Within r2SCAN, Sr3In8Al3 in Immm is found to have a ⟨V_Bader⟩(Sr) of 20.6 Å^3, a ⟨V_Bader⟩(In) of 30.1 Å^3 and a ⟨V_Bader⟩(Al) of 21.9 Å^3.
Within r2SCAN+U, Sr10FeRu4O20 in I4/m (at 300 K) is found to have a lattice contribution to the thermal conductivity parallel to a of 3.4 W/m·K, a lattice thermal conductivity along the b axis of 3.4 W/m·K and a c-axis phonon thermal conductivity kph of 3.1 W/m·K.
NiCu3 in Pmmm was studied in r2SCAN, where its imaginary part of the interband dielectric function at 0.5 eV equals 50, its imaginary part of the interband dielectric function at 0.75 eV equals 38, its imaginary part of the interband dielectric function at 1 eV equals 39, its imaginary part of the interband dielectric function at 1.25 eV equals 30, its imaginary part of the interband dielectric function at 1.5 eV equals 23 and its imaginary part of the interband dielectric function at 2 eV equals 18.
Ca2CrTaO6 in C2/m, No. 12 was studied in r2SCAN+U, where its conduction-band effective mass 3° off the bc-plane normal equals 0.44 m₀, its effective mass of electrons along the crystallographic b axis equals 1.3 m₀ and its electron effective mass at 3° from the c axis equals 1.4 m₀.
Within r2SCAN, CuGaCl4 in Pna21, No. 33 is found to have a Vzz at the Cu nucleus of -1.33 ×10²¹ V/m², an asymmetry parameter η of the Cu EFG tensor of 0.87, an unsigned quadrupole coupling constant (QCC) of Cu of 7.09 MHz, a highest zero-field quadrupole resonance frequency of the Cu nuclei of 3.96 MHz, a Vzz at the Ga nucleus of 0.31 ×10²¹ V/m² and an asymmetry parameter η of the Ga EFG tensor of 0.52.
LaCo4Sn3Sb9 in R3, No. 146 was studied in r2SCAN+rVV10, where its κ_lat along the a axis at 300 K from the phonon Boltzmann equation in r2SCAN equals 4.14 W/m·K, its b-axis lattice thermal conductivity at 300 K from the Boltzmann transport equation with r2SCAN equals 4.14 W/m·K, its c-axis κ_lat at 300 K from first-principles Boltzmann transport (r²SCAN) equals 4.47 W/m·K, its MFP below which phonons contribute 50% of κ_lat at 300 K (r²SCAN, BTE) equals 68.5 nm, its Tr(κL)/3 of the isotopically pure material at 300 K (BTE, r2SCAN functional) equals 4.29 W/m·K and its fractional four-phonon contribution to the inverse lifetime of heat-carrying phonons at 300 K from Boltzmann transport theory at the r2SCAN level equals 6.1 %.
Within r2SCAN, Sc6BiAs2Se3 in C2/m, No. 12 is found to have an elastic modulus c44 of 74.1 GPa, an elastic modulus c55 of 45.3 GPa, an elastic modulus c66 of 43.1 GPa, an elastic modulus c15 of 12.1 GPa, an elastic modulus c25 of -6.2 GPa and an elastic modulus c35 of -4.6 GPa.
Within r2SCAN, LaAu3In in Cmcm, No. 63 is found to have a C_abs/V of a small sphere in water (400–700 nm) of 25 μm²/μm³ and a C_abs/V of a small sphere in water (700–1350 nm) of 4.3 μm²/μm³.
Ba5SiBi2 in Pnma was studied in r2SCAN+rVV10, where its number of electrons in occupied 5p states per Ba atom equals 6.0, its mean energy of the filled barium 5p states measured from the valence band edge equals -13.68 eV, its number of electrons in occupied 3p states per Si atom equals 4.3, its mean energy of the filled silicon 3p states measured from the valence band edge equals -0.51 eV, its number of electrons in occupied 6s states per Bi atom equals 1.8 and its mean energy of the filled bismuth 6s states measured from the valence band edge equals -9.57 eV.
SmBiTe3 in R3m, No. 160 was studied in HSE06+D3, where its formation energy from the elements equals -0.94 eV per atom.
Within r2SCAN+rVV10 shifted to the HSE06 gap, C5H10F2N2 in C2/c, No. 15 is found to have a long-wavelength index of refraction of 1.55, an ε∞ of 2.40, an index of refraction at 589 nm of 1.56, a zero-frequency electronic birefringence Δn(0) of 0.035, an optical birefringence at 589 nm of 0.036 and a νd of 74.
Within r2SCAN+U, MgMn3(P2O7)2 in P21/c is found to have a fully spin-polarised energy range at the top of the valence band of 0.29 eV and a fully spin-polarised energy range at the bottom of the conduction band of 0.18 eV.
Within r2SCAN, BaSr3Ge2 in Pmc21 is found to have an atomic volume of 35.1 Å^3/atom.
Sc4Mg5 in I4/mmm, No. 139 was studied in r2SCAN, where its number of electrons per f.u. not assigned to any atom equals 0.82.
AsSe2 in C2, No. 5 was studied in r2SCAN and r2SCAN+rVV10 (remark: signs depend on the cell's orientation), where its Pockels tensor component r22 equals 20.4 pm/V, its Pockels tensor component r12 equals 1.59 pm/V, its Pockels tensor component r32 equals 1.29 pm/V, its Pockels tensor component r43 equals 0.87 pm/V, its Pockels tensor component r52 equals 0.65 pm/V and its Pockels tensor component r41 equals 0.44 pm/V.
KAg2CuTe2 in C2/m, No. 12 was studied in r2SCAN+rVV10, where its atomic volume equals 25.5 Å^3/atom.
Within LDA, GaB2 in P6/mmm, No. 191 is found to have a N(E) within ~0.4 eV of EF of 0.175 states/eV per atom.
TlYMo2O8 in P-3m1, No. 164 was studied in r2SCAN, where its mean Bader effective charge QB of Tl equals 0.87 e, its mean Bader effective charge QB of Y equals 2.34 e, its mean Bader effective charge QB of Mo equals 2.74 e and its mean Bader effective charge QB of O equals -1.09 e.
Within r2SCAN+rVV10, In3Se4 in R-3m, No. 166 is found to have an imaginary part of the interband dielectric function at 0.5 eV of 0.00, an imaginary part of the interband dielectric function at 0.75 eV of 0.14, an imaginary part of the interband dielectric function at 1 eV of 3.7, an imaginary part of the interband dielectric function at 1.25 eV of 16, an imaginary part of the interband dielectric function at 1.5 eV of 6.0 and an imaginary part of the interband dielectric function at 2 eV of 2.5.
Within r2SCAN, MnAu4Zn2 in I4/mmm, No. 139 is found to have a Mn spin moment magnitude (with SOC) of 4.11 Bohr magnetons.
Within r2SCAN + spin-orbit coupling, Au2P3 in C2/m, No. 12 (remark: The undoped crystal's own electrons and holes change the coefficient by 10 μV/K or more up to 10²⁰ per cm³ at 300 K, up to 10²⁰ at 600 K and up to 10²⁰ at 900 K, and the second set's often at heavier doping and lower temperature too. Those values hang on the overlap, and on giving electrons and holes the same relaxation time. r2SCAN can close a real gap. HSE06 gives these bands no gap) is found to have a thermopower of the undoped material at 300 K assuming DOS-proportional scattering of -36 uV/K, a thermopower of the undoped material at 600 K assuming DOS-proportional scattering of -57 uV/K and a thermopower of the undoped material at 900 K assuming DOS-proportional scattering of -53 uV/K.
Sr5Ga5Sn in P-6m2, No. 187 was studied in r2SCAN (remark: metallic, and in good metals electrons carry most of the heat), where its Pugh's ratio B/G equals 1.67, its longitudinal acoustic velocity equals 3.79 km/s, its transverse acoustic velocity equals 2.18 km/s, its mean sound velocity vm equals 2.43 km/s, its θD equals 239 K and its lower limit of lattice thermal conductivity equals 0.50 W/m·K.
Within r2SCAN+rVV10, rhombohedral InGaZnO4(11-20) covered by fluorite-type NiSi2(110), lattice match 2 is found to have a minimum atom–atom distance between film and substrate of 1.65 Å and an interface dipole of 0.626 eV.
Within PBEsol, Ca2AsF in Pmmn, No. 59 (remark: doubtful) is found to have an average high-frequency dielectric constant of 6.975, an average κL at 300 K of 4.519 W/m·K, a directionally averaged lattice thermal conductivity at 300 K without isotope scattering of 4.548 W/m·K and a static refractive index n(0) averaged over directions of 2.641.